Calculated properties

When Ta4GeSi7 (P3212) is calculated with r2SCAN, harmonic, the edge wavenumber ratio ν_high/ν_low for the first gap in the r2SCAN lattice vibration spectrum (1 in the absence of a gap) is 1.07, the r2SCAN-calculated energy of zero-point motion is 45.9 meV per atom and the DFT (r2SCAN) vibrational entropy at T = 298 K is 293 J/(mol K).

When Ti2SnC MAX phase is calculated with r2SCAN, quasi-harmonic to first order, at constant pressure, with the electrons' part, if any, the constant-pressure heat capacity C_p at 300 K computed with the r2SCAN functional is 83.6 J/(mol K).

When Pd3PtSb2 (Cmc21) is calculated with r²SCAN, the energy above hull (E_hull) is 15 meV per atom, the cohesive energy E_c is 4.27 eV per atom, the density of states at the Fermi level is 0.23 per eV per atom, the band-structure Sommerfeld coefficient γ_band is 3.24 mJ/(mol K²), the ρ_calc is 11.79 g cm⁻³ and the ΔE_f with SOC is -0.407 eV per atom.

When trippkeite (CuAs2O4) is calculated with r²SCAN, the phonon contribution to the entropy (T = 50 K) is 20.3 J/(mol K), the phonon contribution to the entropy (T = 100 K) is 53.2 J/(mol K), the phonon contribution to the entropy (T = 200 K) is 113.4 J/(mol K), the phonon contribution to the entropy (T = 298 K) is 162.4 J/(mol K), the phonon contribution to the entropy (T = 600 K) is 267.4 J/(mol K) and the phonon contribution to the entropy (T = 1000 K) is 352.1 J/(mol K).

When cubic MgHfPtCu (#216) is calculated with r²SCAN, the energy above hull (E_hull) is 33 meV per atom, the cohesive energy E_c is 5.06 eV per atom, the density of states at the Fermi level is 0.52 per eV per atom, the band-structure Sommerfeld coefficient γ_band is 4.84 mJ/(mol K²), the ρ_calc is 11.69 g cm⁻³ and the ΔE_f with SOC is -0.639 eV per atom.

We ran r2SCAN+rVV10 on a-C:H (49 at.% H, mass density 1.626 g cm⁻³) (remark: a learned potential made the glass) and found that its S_vib at T = 300 K is 0.710 k_B per atom and its energy of zero-point motion is 236 meV per atom.

When orthorhombic Sr2Au5Ga4 (#69) is calculated with r²SCAN, the energy above hull (E_hull) is 89 meV per atom, the cohesive energy E_c is 3.43 eV per atom, the density of states at the Fermi level is 0.39 per eV per atom, the band-structure Sommerfeld coefficient γ_band is 10.0 mJ/(mol K²), the ρ_calc is 9.97 g cm⁻³ and the ΔE_f with SOC is -0.530 eV per atom.

When orthorhombic La2Co5Ni5 (#47) is calculated with r²SCAN, the energy above hull (E_hull) is 97 meV per atom, the cohesive energy E_c is 4.63 eV per atom, the density of states at the Fermi level is 0.74 per eV per atom, the band-structure Sommerfeld coefficient γ_band is 20.9 mJ/(mol K²) and the ρ_calc is 8.33 g cm⁻³.

When alpha-DyAl3 is calculated with r2SCAN, harmonic, at constant volume, the C_V(298 K) from r2SCAN harmonic phonons is 90.8 J/(mol K).

We ran r2SCAN+U on rhombohedral CoSnO3 (#161) and found that its molar heat capacity at constant volume at 50 K is 11.0 J/(mol K), its molar heat capacity at constant volume at 100 K is 37.5 J/(mol K), its molar heat capacity at constant volume at 200 K is 76.5 J/(mol K), its molar heat capacity at constant volume at 298 K is 96.5 J/(mol K), its molar heat capacity at constant volume at 600 K is 116.0 J/(mol K) and its molar heat capacity at constant volume at 1000 K is 121.5 J/(mol K).

We ran r²SCAN on monoclinic Mg2Rh3Ga5 (#15) and found that its energy above hull (E_hull) is 90 meV per atom, its cohesive energy E_c is 3.91 eV per atom, its density of states at the Fermi level is 0.36 per eV per atom, its band-structure Sommerfeld coefficient γ_band is 8.4 mJ/(mol K²) and its ρ_calc is 7.43 g cm⁻³.

When a-Sn-Al-In-O (cation ratio Sn:Al:In = 49:40:11) is calculated with r2SCAN+rVV10 (remark: a learned potential made the glass), the S_vib at T = 300 K is 2.08 k_B per atom and the energy of zero-point motion is 76.2 meV per atom.

We ran r²SCAN on monoclinic Sr2MgReO6 (#12) and found that its energy above hull (E_hull) is 0.0 meV per atom, its cohesive energy E_c is 5.71 eV per atom, its density of states at the Fermi level is 0.35 per eV per atom, its band-structure Sommerfeld coefficient γ_band is 8.1 mJ/(mol K²), its ρ_calc is 6.53 g cm⁻³ and its ΔE_f with SOC is -2.717 eV per atom.

We ran r²SCAN on cubic FeCo7 (#229) and found that its energy above hull (E_hull) is 4 meV per atom, its cohesive energy E_c is 4.77 eV per atom, its density of states at the Fermi level is 0.83 per eV per atom, its band-structure Sommerfeld coefficient γ_band is 15.68 mJ/(mol K²) and its ρ_calc is 8.79 g cm⁻³.

When hexagonal Ti4In3 (#191) is calculated with r²SCAN, the energy above hull (E_hull) is 170 meV per atom, the cohesive energy E_c is 3.78 eV per atom, the density of states at the Fermi level is 0.45 per eV per atom, the band-structure Sommerfeld coefficient γ_band is 7.35 mJ/(mol K²) and the ρ_calc is 6.66 g cm⁻³.

We ran r²SCAN on KLi6ZrO6 (R-3m) and found that its energy above hull (E_hull) is 50 meV per atom, its cohesive energy E_c is 4.62 eV per atom, its density of states at the Fermi level is 0.43 per eV per atom, its band-structure Sommerfeld coefficient γ_band is 14.3 mJ/(mol K²) and its ρ_calc is 3.05 g cm⁻³.

When amorphous Zn-doped TeO2 (19 cation % Zn) is calculated with r2SCAN+rVV10 (remark: a learned potential made the glass), the S_vib at T = 300 K is 2.95 k_B per atom and the energy of zero-point motion is 60.5 meV per atom.

We ran r²SCAN on Li3PaPu2Se6 (C2/m) and found that its energy above hull (E_hull) is 14 meV per atom, its cohesive energy E_c is 4.42 eV per atom, its density of states at the Fermi level is 0.70 per eV per atom, its band-structure Sommerfeld coefficient γ_band is 19.7 mJ/(mol K²), its ρ_calc is 6.84 g cm⁻³ and its ΔE_f with SOC is -1.669 eV per atom.

We ran r²SCAN on Zr5Zn3 (I4/mcm) and found that its energy above hull (E_hull) is 30 meV per atom, its cohesive energy E_c is 4.32 eV per atom, its density of states at the Fermi level is 0.67 per eV per atom, its band-structure Sommerfeld coefficient γ_band is 12.64 mJ/(mol K²) and its ρ_calc is 6.82 g cm⁻³.

We ran PBEsol+DMFT on a thin film exposing the (10-10) face of Rh2In2Sn (around 8 Å in thickness, indices relative to the ordered structure's axes, outermost In exchanged for Pb) and found that its linear specific heat coefficient γ is 6.280 mJ/(mol K²).

When amorphous Zn67Ge25In8 oxide is calculated with r2SCAN+rVV10 (remark: a learned potential made the glass), the S_vib at T = 300 K is 2.67 k_B per atom and the energy of zero-point motion is 64.4 meV per atom.

When orthorhombic AlCrS3 (#62) is calculated with r²SCAN, the phonon contribution to the entropy (T = 50 K) is 6.5 J/(mol K), the phonon contribution to the entropy (T = 100 K) is 27.0 J/(mol K), the phonon contribution to the entropy (T = 200 K) is 75.0 J/(mol K), the phonon contribution to the entropy (T = 298 K) is 114.5 J/(mol K), the phonon contribution to the entropy (T = 600 K) is 194.5 J/(mol K) and the phonon contribution to the entropy (T = 1000 K) is 256.5 J/(mol K).

When monoclinic Fe3Pd6Pt (#11) is calculated with r²SCAN, the energy above hull (E_hull) is 68 meV per atom, the cohesive energy E_c is 4.55 eV per atom, the density of states at the Fermi level is 0.54 per eV per atom, the band-structure Sommerfeld coefficient γ_band is 12.7 mJ/(mol K²), the ρ_calc is 11.53 g cm⁻³ and the ΔE_f with SOC is -0.123 eV per atom.

We ran r²SCAN on monoclinic RbK2ZnF6 (#14) and found that its energy above hull (E_hull) is 28 meV per atom, its cohesive energy E_c is 3.52 eV per atom, its density of states at the Fermi level is 0.72 per eV per atom, its band-structure Sommerfeld coefficient γ_band is 16.9 mJ/(mol K²) and its ρ_calc is 3.32 g cm⁻³.